Computed values

r2SCAN with HSE06 band edges gives a lithium atom occupying a strontium lattice site in SrGeO3 in P-1, No. 2 (site multiplicity 2, Wyckoff letter i, coordinates 0.42, 0.84, 0.99) (remark: further charges may be stable) a unpaired electrons (charge 0) of 1 and a unpaired electrons (charge -1) of 0.00.